Compound  Symmetry  Method  Remark  Result
Au6 Gd1 Si2  P4/mmm, #123  rev-vdW-DF2+U  other calculations of this phase find no net moment  net magnetisation per formula unit 7.11 μB
Br1 Sc1 Te4 Zr1  Pmm2, #25  r2SCAN+rVV10  -  total spin moment per formula unit 0.00 μB
C26 Sc6 Ti21  Fm3̄m, #225  r²SCAN  the magnetic order is undecided  total spin moment per formula unit 0.99 μB
O7 Ti1 V2  Pa3̄, #205  r2SCANh  -  total magnetic moment 0.00 μB per formula unit
Fe6Ge2P  P-62m  r²SCAN  -  total spin moment 12.67 μB/formula unit
Bi1 O3 Ti1  P4mm, #99  r2SCAN+rVV10  -  net magnetic moment 0.77 μB/formula unit
Co1 Pd5  Cmmm, #65  LAK  -  net magnetisation per formula unit 3.89 μB
L12 FeNi3  Pm-3m  r²SCAN  -  net moment per formula unit 5.31 μB
Bi1 Lu3 O16 V4  P4̄m2, #115  r²SCAN  -  net magnetic moment 0.00 μB/formula unit
LiScPtSn  F-43m  r²SCAN  -  magnetic moment per formula unit 0.00 μB
MgZn2O3  Cmc21  HSE06  -  net magnetic moment 0.00 μB per formula unit
H1 P1 Pd1 Pu1  P6̄m2, #187  r²SCAN  -  net magnetic moment 0.1 μB per formula unit
Ac1 Al3 Pd2  Cmcm, #63  r²SCAN  -  magnetic moment 0.00 μB/formula unit
B1 Ir1 Ni2 Y1  P4/mmm, #123  r²SCAN  -  total magnetic moment 0.00 μB per formula unit
Cd7 Cu1 Mg23 S32 Tl1  Cm, #8  r2SCANh  -  total magnetic moment 0.00 μB per formula unit
Fe3Sn  P63/mmc  revTPSS  -  total magnetization 6.86 μB per formula unit
Co1 Pt3  Cmmm, #65  r²SCAN  -  total magnetic moment 3.1 μB/formula unit
Co1 La2 Ni1 O6  R3̄, #148  r2SCAN+U  -  total magnetic moment per formula unit 3.0 μB
In3 S2 Se2  R3̄m, #166  r²SCAN  -  magnetic moment per formula unit 0.00 μB
Hf1 Rh3  Pm3̄m, #221  revPBE  -  magnetic moment 0.00 μB/formula unit
Cr1 N5 Nb2 Ti2  R3m, #160  HISS  another spin order may be lower  total magnetic moment 1.98 μB/formula unit
Co3 Pt2  P3̄m1, #164  LDA  another spin order may be lower  net magnetic moment 6.23 μB per formula unit
H8 Rh1 Sr1  I4mm, #107  r²SCAN  -  magnetic moment per formula unit 0.00 μB
Co2CrFe3O8  R-3m  PBE  another spin order may be lower  magnetic moment 8.91 μB/formula unit